First-principles data

| formula | space group | system | theory | remark | result |
|---|---|---|---|---|---|
| triclinic NbNi7Pt4 | P-1 | - | r²SCAN | - | cell volume per atom 12.8 Å³/atom |
| (10-1)-oriented monoclinic Ag3VO4 surface | - | - | r²SCAN | - | specific surface energy 0.46 J/m² |
| amorphous Si83B17 oxynitride with 60% N | - | - | r²SCAN+rVV10 | a learned potential made the glass; the cells have voids | longitudinal speed of sound 8.67 km/s; transverse acoustic velocity 5.01 km/s |
| orthorhombic La3ScSe6 | Cmc2_1 | - | r²SCAN+rVV10 | - | Bader volume averaged over La sites 22.2 Å3; Bader volume averaged over Sc sites 12.8 Å3; Bader volume averaged over Se sites 36.7 Å3 |
| tetragonal CdCrSi4O10 | P4/ncc | - | HISS | - | stiffness matrix element C44 20.43 GPa; highest spin moment of any atom 3.301 μB; Poisson's ratio (Voigt–Reuss–Hill average) 0.350; speed of sound (longitudinal, polycrystalline) 6.949 km/s; transverse acoustic velocity vT in polycrystalline form 3.336 km/s; elastic-constant Debye temperature TD 478.9 K |
| rhombohedral Y2Ru3Ir | R-3m | - | r²SCAN | - | abs(m_spin) on Ru (SOC) 0.31 μB |
| triclinic Zn6Mn5Ge3N14 | P1 | - | r²SCAN | the magnetic order is undecided | maximum magnetic moment on an individual atom 3.68 μB; μ0M 0.00 T |
| hexagonal ScPO4 | P6_222 | - | evGW@r²SCAN | - | theoretical Eg^dir 9.460 eV |
| HfZrO4 | P-1 | Co on Hf's site | r²SCAN with HSE06 band edges | - | unpaired electron count at charge +1 2; unpaired electron count at charge 0 1; unpaired electron count at charge -1 4; unpaired electron count at charge -2 3; unpaired electron count at charge -3 2 |
| Fm-3m Yb(100) on Fm-3m BaO(100) | - | - | r²SCAN+rVV10 | this method failed a lab check: work of separation | W_sep 1.32 J/m² |
| (211)-oriented tetragonal Ti2TcFe surface | P4/mmm | - | r²SCAN | - | work function φ 3.82 eV |
| rhombohedral ZrSnO3 | R-3 | - | r²SCAN | - | formation energy from the elements -2.67 eV/atom |